formula & symmetry & functional & calculated least direct gap [eV] \\
\hline
O3-NaCoO2 & R-3m & r²SCAN+U & 2.88 \\